strained cells' levels (r2SCAN, without spin-orbit coupling) gives SbS$_2$ [P2$_1$] a hole deformation potential of 1.8 eV. strained cells' levels (r2SCAN, without spin-orbit coupling) predicts that alpha-MgAgSb (temperature: 900, bands: hse06, carriers: holes, doping: 19) has a hole deformation potential of 1.2 eV. strained cells' levels (r2SCAN, without spin-orbit coupling) predicts that ordered Mg$_{0.5}$Zn$_{0.5}$S [Pna2$_1$] (temperature: 900, bands: hse06, carriers: holes, doping: 19) has a hole deformation potential of 2.0 eV.